First-principles data

Formula & Space group & Case & Method & Remark & Result \\
\hline
Tl4Ra3O9 & R32 & - & r²SCAN & - & energy above hull (E$_{hull}$) 38 meV atom⁻¹; cohesion energy 3.91 eV/atom; ρ 9.78 g/cc; SOC-corrected formation energy -1.493 eV/atom \\
AlNb3(AsO4)6 & R3 & - & r²SCAN & - & ΔE$_{f}$ -1.94 eV/atom \\
orthorhombic Ge6 Nb2 Ta1 & C222 & - & r²SCAN & - & Nb quadrupolar coupling magnitude 12.9 MHz; highest pure quadrupole resonance frequency of niobium 2.14 MHz \\
monoclinic Cs1 S8 Sc5 & C2/m & - & r²SCAN & - & Cs-projected ⟨ω$_{ph}$⟩ 53 cm-1; Sc-projected ⟨ω$_{ph}$⟩ 213 cm-1; S-projected ⟨ω$_{ph}$⟩ 236 cm-1 \\
Pb3ZrO5 & I4mm & - & r2SCAN+rVV10 & - & ρ 8.33 g/cc; decomposition energy (negative if stable) 98 meV atom⁻¹; cohesion energy 5.30 eV/atom \\
Y2Ag7O2Br7Cl2 & I4/mmm & - & r²SCAN & - & atomic volume 22.6 Å³/atom \\
tetragonal Cu1 Fe1 Pd2 & P4/mmm & - & GGA-PBEsol & - & N(E) within ~0.2 eV of E$_{F}$ 0.674 states/eV per atom; average Fermi velocity 4.460 10⁵ m/s; spin polarization around the Fermi energy -50.86 %; largest single-site spin moment (m$_{max}$) 3.007 Bohr magnetons \\
monoclinic Cl1 Cr1 Nd1 O4 & C2/m & - & r²SCAN & 4f levels left out & energy above hull (E$_{hull}$) 0.0 meV atom⁻¹; ρ 4.03 g/cc \\
monoclinic Br4 Mn1 Rb1 & C2/c & - & r2SCAN+U+rVV10 & - & site-projected magnetic moment of Mn 4.01 Bohr magnetons \\
rhombohedral Pb1 Pt3 Se2 Sn1 & R$\bar{3}$m & non-spin-polarized & r2SCAN+rVV10 & - & ΔE$_{f}$ -0.33 eV/atom \\
monoclinic Bi2 O10 Te2 W1 & C2/c & - & r2SCAN+rVV10 & - & nearest-neighbour W–O distance 1.77 angstrom; nearest-neighbour Te–O distance 1.89 angstrom; nearest-neighbour Bi–O distance 2.25 angstrom \\
triclinic C$_{8}$H$_{5}$Cl$_{2}$NO$_{2}$S$_{4}$ & P$\bar{1}$ & - & HSE & - & calculated direct band gap 2.98 eV; calculated band gap including spin-orbit coupling 2.97 eV \\
rhombohedral Lu1 O2 Rb1 & R$\bar{3}$m & T = 300 K & r²SCAN & - & median MFP of heat-carrying phonons 21 nm; median speed of heat-carrying phonons 2.4 km s⁻¹; median phonon lifetime (heat-carrying modes) 9.4 ps \\
orthorhombic Ca2 Ga1 O5 Rh1 & Cmc2$_{1}$ & - & r²SCAN & - & calculated direct band gap 1.86 eV \\
tetragonal Al2 In1 Sc9 & P4/mmm & - & r²SCAN & - & modulus of rigidity 44.8 GPa; E 110 GPa; negative ratio of transverse to axial strain 0.22; ρ 3.55 g/cc; bulk modulus of elasticity 65.9 GPa; elastic anisotropy (universal index) 0.22 \\
Nb (110) on top of LiTaO$_{3}$ (11$\bar{2}$0) (lithium niobate type) & - & - & r2SCAN+rVV10 & - & film–substrate separation 1.19 angstrom \\
hexagonal Cd3 Tb1 & P6$_{3}$/mmc & - & GGA-PBEsol & - & logarithmically averaged phonon energy ħω_log 8.2 meV; clean-limit London penetration depth 55 nm; coherence length ξ of the defect-free superconductor 2989 nm; λ × mean-squared phonon energy 42 meV² \\
triclinic Nb6 Ta2 W1 & P$\bar{1}$ & - & r²SCAN & - & average QTAIM atomic volume of Ta 18.8 Å^3; average QTAIM atomic volume of Nb 16.9 Å^3; average QTAIM atomic volume of W 20.4 Å^3 \\
FeAsO2Cl & P21/m & - & r2SCAN+U & - & electron DOS effective mass 13 mₑ; electron effective density of states (Nc) at 300 K 1.2e+21 per cm³; energy separation to the next conduction band of the same spin 0.00 eV; hole effective mass m$_{h}$* 2.2 mₑ; hole DOS mass m$_{dh}$ 2.6 mₑ; effective DOS N$_{v}$ (T = 300 K) 1.1e+20 per cm³ \\
monoclinic indium monotelluride & C2/m & - & the study of doping limits (r2SCAN+rVV10, against HSE06's band edges) & - & p-type Fermi-level pinning energy above the valence-band maximum -0.50 eV \\
Co2Ti3W(PO4)6 & R3 & - & r2SCAN+U & - & phosphorus 3p occupation number per atom 1.0; centroid of the occupied P 3p PDOS (E$_{VBM}$ = 0) -7.63 eV; oxygen 2p occupation number per atom 5.0; centroid of the occupied O 2p PDOS (E$_{VBM}$ = 0) -5.40 eV \\
monoclinic Cd1 S3 Zn2 & Cc & T = 300 K & r²SCAN & - & third-order force as a percentage of the second-order force for classical thermal displacements 21; percent of heat-carrying phonon scattering due to four-phonon processes 17; percentage contribution of tunneling to thermal conductivity 1 \\
monoclinic Cl4 In1 K2 Rb1 & P2/m & +0.75% (001) biaxial strain & HSE & - & calculated band gap 4.31 eV \\
CsLi2Sb & Pmmn & - & GGA-PBEsol & - & θ$_{D}$ from elastic constants 178.2 K \\